DFT results

amorphous Al0.56Zr0.26Hf0.18O0.69N0.69 by r²SCAN+rVV10 (remark: a learned potential made the glass) → harmonic cV at 100 K 0.153 kJ/(kg K), harmonic cV at 150 K 0.249 kJ/(kg K), harmonic cV at 200 K 0.331 kJ/(kg K), harmonic cV at 250 K 0.396 kJ/(kg K), harmonic cV at 300 K 0.447 kJ/(kg K), harmonic cV at 400 K 0.515 kJ/(kg K)
TeSe2 (No. 5) by r²SCAN+rVV10 shifted to the HSE06 gap → index of refraction for b-polarized light (589 nm) 4.10, n (λ = 589 nm, E at 18° to a) 4.16, refractive index at 589 nm at 19° to the c axis 5.29
Zn2Sn2As3P (No. 5) by r²SCAN+rVV10 and r²SCAN → position of the strongest infrared absorption band 327 cm-1, intensity of the strongest infrared line 261 km/mol, total integrated IR intensity 1631 km/mol, highest polar LO phonon frequency 336 cm-1
tetragonal BaTiO3(100) with an orthorhombic SrSnO3(010) overlayer by r²SCAN+rVV10 → work of separation 3.00 J/m2, smallest cross-interface atomic separation 1.93 Å, interfacial dipole -2.69 eV
Ag2InBS4 (No. 82) by r²SCAN + SOC → undoped electrical conductivity over relaxation time at 900 K 0.0011 ×10¹⁸ per Ω m s
EuMgSi (No. 62) by DFT-r2SCAN (remark: metallic, and in good metals electrons carry most of the heat) → K/μ 1.36, longitudinal wave speed cL 4.56 km s⁻¹, transverse wave speed cT 2.78 km s⁻¹, Debye sound velocity vD 3.07 km s⁻¹, ΘD 318 K, minimum lattice contribution to the thermal conductivity 0.68 W/(m K)
RbLiHgTe2 (No. 119) by DFT-PBEsol → calculated direct band gap 0.584 eV
NiIn7Si4F24 (P-42m) by PBE0 → E_f -2.61 eV/atom
a-Ti0.6Ge0.4O2 gate dielectric on GaN by r²SCAN with hybrid band edges (remark: a learned potential made the glass; this method failed a lab check: barrier for electrons) → barrier height for electrons going from GaN to Ti0.6Ge0.4O2 1.149 eV
BaCuAgO2 (C2/c) by DFT-r2SCAN → average distance from Ag to its 2 nearest neighbors 2.097 Å, average distance from Cu to its 2 nearest neighbors 1.822 Å
B2PoF6 (No. 144) by r²SCAN+rVV10 → K0 8 GPa
CaPdBi (F-43m) by r²SCAN+rVV10 → imaginary dielectric function ε2 (interband only) at 3 eV 12, imaginary dielectric function ε2 (interband only) at 5 eV 8.9